TiO(IO3)2 (space group Cmc2_1, no. 36), temp. 300 K by r²SCAN+rVV10 => cubic-to-harmonic force ratio in percent at classical thermal displacements 16, percentage of the inverse lifetime of heat-carrying phonons due to four-phonon collisions 12, off-diagonal contribution to lattice thermal conductivity in percent 11
CdBeS2 (space group I-42d, no. 122), interstitial H by DD-RSH-CAM => (-/+) transition level above the valence band 2.65 eV, (-/+) transition level below the conduction band 1.41 eV
monolayer MoSe2 on Rh(100) by r²SCAN+rVV10 => unrelaxed work of separation W_sep 1.495 J/m2, interlayer spacing at the contact 2.302 Å, WF of the contact 5.195 eV, change in vacuum level upon adsorption of the 2D material -0.553 eV
MgIn2GeN4 (space group Pmn2_1, no. 31), (010) slab, against: InP by r²SCAN+rVV10 (remark: about 0.3 eV less on a face of like energy) => surface semi-local DFT ionization potential (IP) 5.59 eV, surface semilocal EA 4.24 eV